We ran r2SCAN meta-GGA on the cesium potassium cadmium oxide Cs₂K₂Cd₃O₅ (space group P-1) and found that its surface oxygen vacancy formation energy is 2.87 eV.